Within r2SCAN, hexagonal AlGe5 (space group P63/mmc, no. 194) is found to have a unit cell volume (Z = 2) of 280.4 Å³ and a volume per atom of 23.37 Å³.
Within SevenNet-l3i5 (machine-learned potential), AuGaAl (space group F-43m) is found to have a volume of the unit cell of 230.5 Å³, a number of formula units Z of 4 and a volume per atom of 19.21 Å³.
Within PET-MAD-S 1.6+D3(BJ) (machine-learned potential), Li6NbAsO8 (space group P2) is found to have a conventional cell volume (16 atoms) of 138.3 Å³ and a volume per atom of 8.645 Å³.
trigonal KScS2 (space group P-3m1, no. 164) was studied in HISS, where its cell volume equals 92.43 Å³ and its number of atoms in the cell equals 4.
Within HSE06, rhombohedral Ir4Bi4TeS3 (space group R3, no. 146) is found to have a cell volume V (hexagonal axes) of 734.7 Å³ and a number of formula units Z of 3.
monoclinic Cd2CoNpO6 (space group P21/c, no. 14) was studied in r²SCAN+U, where its volume of the unit cell equals 246.4 Å³ and its number of formula units Z equals 2.
triclinic Na2AgI4 (space group P-1, no. 2) was studied in r2SCAN, where its unit cell volume equals 485.1 Å³ and its number of atoms in the cell equals 14.
Within PBEsol, orthorhombic YWN3 (space group Cmcm, no. 63) is found to have a unit cell volume (20 atoms) of 267.0 Å³ and a volume per atom of 13.35 Å³.
cubic TlCaBr3 (space group Pm-3m, no. 221) was studied in r2SCAN, where its conventional cell volume (Z = 1) equals 179.2 Å³ and its volume per atom equals 35.84 Å³.
hexagonal Ru4RhPt (space group P-6m2, no. 187) was studied in PET-MAD-S 1.6 (machine-learned potential), where its cell volume (Z = 1) equals 83.15 Å³ and its volume per atom equals 13.86 Å³.
Within PBE, rock-salt ZrN (space group Fm-3m, no. 225) is found to have a volume of the unit cell of 96.94 Å³, a number of atoms in the cell of 8 and a volume per atom of 12.12 Å³.
Within PBE, rhombohedral MgZnTe2 (space group R3m, no. 160) is found to have a conventional cell volume (hexagonal axes) of 382.3 Å³, a number of formula units Z of 3 and a volume per atom of 31.86 Å³.
tetragonal ZnTl2SiP4 (space group I-42m, no. 121) was studied in r2SCAN, where its unit cell volume equals 366.1 Å³, its number of atoms in the cell equals 16 and its volume per atom equals 22.88 Å³.
Within N12, Pt2Pd6AsP (space group Cm) is found to have a unit cell volume of 305.6 Å³ and a number of formula units Z of 2.
Within r2SCAN, cubic LiZrPtTl (space group F-43m, no. 216) is found to have a volume of the conventional unit cell (Z = 4) of 281.2 Å³ and a volume per atom of 17.57 Å³.
Within LDA, PbSi4C4Sn (space group P3m1) is found to have a volume of the unit cell (Z = 1) of 140.0 Å³ and a volume per atom of 14.00 Å³.